Experiments find that Nb3Al (Pm-3n, 8 atoms per cell, 24.2 at.% Al) has a conventional cell volume of 139 Å³.

Experiment gives MgLa (CsCl type, Pm-3m, 2 atoms per cell) a conventional cell volume of 62.71 Å³.